RbTl2GeS3 [C2/m] / r2SCAN+rVV10 shifted to the HSE06 gap / calculated absorption onset relative to the band gap 0.27 eV / direct absorption edge (α = 10 μm⁻¹) 3.04 eV / absorption coefficient at 589 nm from direct transitions 0.00 per μm / theoretical maximum power conversion efficiency of a 0.5 μm thick solar cell from direct absorption 10.6 %
Pa2CdO6 [Immm] / r2SCAN meta-GGA / energy spacing of the two uppermost valence bands 0.28 eV
Al2AgF7 [Imma] / r2SCAN meta-GGA / total magnetic moment per atom 0.00 Bohr magnetons per atom
1T-VSeS [P3m1] / r2SCAN+rVV10 / DOS near E_F (about ±0.2 eV) 0.807 states/eV per atom / average Fermi velocity 2.787 10⁵ m/s / isotropic shear modulus μ (Hill approximation) 31.56 GPa / Hill-averaged Young's modulus 77.01 GPa / single-crystal elastic constant C11 165.2 GPa / single-crystal elastic constant C12 30.47 GPa
Al3Rh2Nb [P4/mmm], +1% (001) biaxial strain / r2SCAN meta-GGA / unit-cell parameter a 2.978 Å / c lattice constant 9.799 Å / crystal density 7.253 g/cm^3 / mean nearest-neighbor separation 2.618 Å / shortest center-to-vertex distance in the Al coordination polyhedron 2.567 Å / largest Al–ligand distance in the first coordination shell 2.978 Å
fresnoite-type VBa2Si2O8, double counting: following, kelvin: 600 / r2SCAN+DMFT at 600 K / magnetic-ion contribution to the states at the poorer edge of the DMFT gap (0 if there is no gap or a wide band sets it) 68 %
OsOI2Cl [C2/m] / r2SCAN+rVV10 / calculated E_g^SOC 0.00 eV
Au2TlSb [R-3m] / DFT (PBEsol) / DOS near E_F (about ±0.2 eV) 0.456 states/eV per atom / average Fermi velocity 10.26 10⁵ m/s / isotropic shear modulus μ (Hill approximation) 11.35 GPa / Hill-averaged Young's modulus 32.26 GPa / single-crystal elastic constant C11 92.73 GPa / single-crystal elastic constant C12 62.91 GPa